Simulation summary

compound  space group  functional  result
SnGe4Te5  I4/mmm  PET-OMat-S (machine-learned potential)  volume of the unit cell 567.3 Å³; number of atoms in the cell 20
AlBN$_2$  #164  PBE+D3(BJ)  volume of the unit cell 97.90 Å³; number of atoms in the cell 8; volume per atom 12.24 Å³